1. Cu3InO6 (P-3m1): r²SCAN cell volume (10 atoms) 109.9 Å³, volume per atom 10.99 Å³